According to HISS, SrCuCo2F8 (strontium copper cobalt fluoride) [Cmmm, No. 65] (remark: other calculations of this phase find no net moment) has a magnetic moment of 7.00 μB/formula unit. According to r2SCAN meta-GGA, HfGe2N4 [P-3m1, No. 164] has a M_tot of 0.00 μB per formula unit. According to PBE+U, Li2NiMn3O8 [R-3m] (remark: not the ground state) has a magnetic moment per formula unit of 11.00 μB. At the vdW-DF-C09 level, TaMnB2 (tantalum manganese boride) [Amm2, No. 38] (remark: another spin order may be lower) shows a net magnetic moment of 1.60 μB per formula unit.